Simulation summary

cubic Mg₆HfO₈ [Fm3̄m, cubic] was studied in DFT (r2SCAN), where its phonon contribution to the Helmholtz free energy (T = 50 K) equals 69 meV per atom, its phonon contribution to the Helmholtz free energy (T = 100 K) equals 68 meV per atom, its phonon contribution to the Helmholtz free energy (T = 200 K) equals 62 meV per atom, its phonon contribution to the Helmholtz free energy (T = 298 K) equals 49 meV per atom, its phonon contribution to the Helmholtz free energy (T = 600 K) equals -27 meV per atom and its phonon contribution to the Helmholtz free energy (T = 1000 K) equals -183 meV per atom.
kagome Fe₃Sn₂ was studied in DFT (r2SCAN), where its phonon contribution to the Helmholtz free energy (T = 50 K) equals 29 meV per atom, its phonon contribution to the Helmholtz free energy (T = 100 K) equals 25 meV per atom, its phonon contribution to the Helmholtz free energy (T = 200 K) equals 5 meV per atom, its phonon contribution to the Helmholtz free energy (T = 298 K) equals -25 meV per atom, its phonon contribution to the Helmholtz free energy (T = 600 K) equals -163 meV per atom and its phonon contribution to the Helmholtz free energy (T = 1000 K) equals -405 meV per atom.
Within DFT (r2SCAN), AgCd2AlS4 [I-42m] is found to have a phonon contribution to the Helmholtz free energy (T = 50 K) of 36 meV per atom, a phonon contribution to the Helmholtz free energy (T = 100 K) of 31 meV per atom, a phonon contribution to the Helmholtz free energy (T = 200 K) of 11 meV per atom, a phonon contribution to the Helmholtz free energy (T = 298 K) of -19 meV per atom, a phonon contribution to the Helmholtz free energy (T = 600 K) of -154 meV per atom and a phonon contribution to the Helmholtz free energy (T = 1000 K) of -391 meV per atom.
FeB-type TiSi [Pnma, orthorhombic] was studied in DFT (r2SCAN), where its phonon contribution to the Helmholtz free energy (T = 50 K) equals 55 meV per atom, its phonon contribution to the Helmholtz free energy (T = 100 K) equals 54 meV per atom, its phonon contribution to the Helmholtz free energy (T = 200 K) equals 46 meV per atom, its phonon contribution to the Helmholtz free energy (T = 298 K) equals 30 meV per atom, its phonon contribution to the Helmholtz free energy (T = 600 K) equals -59 meV per atom and its phonon contribution to the Helmholtz free energy (T = 1000 K) equals -233 meV per atom.